Compound & Symmetry & System & Functional & Remark & Result \\
\hline
InGaSb (In content 25%)/InAlSb (In content 6.25%) heterojunction, strained to In0.125Al0.875Sb (001) & - & - & HSE06+SOC & - & electron barrier from the first layer into the second 0.716 eV; hole barrier from the first layer into the second 0.436 eV; calculated first layer's gap 0.323 eV; calculated second layer's gap 1.47 eV \\
As1 B2 Nb4 Sn1 & P-6m2 & (11-20)-oriented surface, 5.0 Å thin film & r²SCAN+SOC & - & density of states within about 0.2 eV of the Fermi level 0.486 states/eV per atom \\
Ba1 O6 Sr5 & C2/m & - & DFT-r2SCAN & - & highest phonon frequency 463 cm-1; highest longitudinal phonon frequency at gamma 463 cm-1; mean phonon frequency 210 cm-1; Debye temperature of the mean phonon frequency 403 K; widest phonon gap 0 cm-1; zero point energy 39.1 meV/atom \\
As2 Nb5 Si1 & C2/c & neutral V_Si, 32-atom supercell & DFT-HSE06 & - & density of states within about 0.4 eV of the Fermi level 0.400 states/eV per atom \\
Ti2FeCu & P4/mmm & - & DFT-r2SCAN & - & energy of formation -0.2 eV per atom \\
Zn2GaTaN4 & Pmn21 & - & r²SCAN+SOC & - & valence spin splitting 3 meV; conduction spin splitting 0.00 meV \\
ZnCr2O6 & C2/m & at 300 K & r²SCAN+U & - & cubic forces at classical thermal displacements percent of harmonic 15; four phonon percent of heat carrying phonons scattering 17; tunnelling percent of conductivity 24 \\
Al1 Mo1 Sc1 & Amm2 & - & DFT-r2SCAN & - & unscreened plasma energy of free electrons 2.66 eV; least unscreened plasma energy over polarisations 1.73 eV; lowest plasmon 16.97 eV; plasmonic quality −ε1/ε2 at 633 nm 0.09; sunlight absorbed by an opaque piece 39 %; daylight through a 10 nm film 19 % \\
Sr2Ir2O7 & Fd-3m & - & DFT-r2SCAN & the magnetic order is undecided & largest atomic moment 0.19 μB; magnetisation 0.08 T; size of the spin polarisation at Fermi level 59 %; lead of parallel spins over the best other order 2 meV per magnetic atom \\
Fe1 Ta6 V1 & I4/mmm & - & DFT-r2SCAN & metallic, and in good metals electrons carry most of the heat & bulk over shear modulus 2.83; longitudinal sound speed 4.29 km/s; transverse sound speed 2.10 km/s; mean sound speed 2.36 km/s; Debye temperature 275 K; minimum lattice thermal conductivity 0.73 W/(m K) \\
Ga5 Ir6 Mn1 & Cmmm & - & DFT-r2SCAN & - & magnetisation 0.33 T; spin polarisation at Fermi level 31 % \\
Tm2GaSiSe4 & P-3m1 & - & DFT-HSE06 & - & energy of formation -1.4 eV per atom \\